Calculated properties

- SrIr<sub>4</sub>Zn<sub>8</sub> [#139]: DFT (r2SCAN) conventional cell volume 414.4 Å³, number of formula units Z 2
- Bi2Se3 [C2/m]: HSE06+D3 cell volume V (Z = 4) 577.8 Å³
- In3Ga3As2Bi4 [Pmm2]: DFT (r2SCAN) cell volume V 381.3 Å³, number of atoms in the cell 12
- CoNi<sub>3</sub>Si<sub>8</sub> [#139]: GFN1-xTB (tight binding) unit cell volume (Z = 4) 697.3 Å³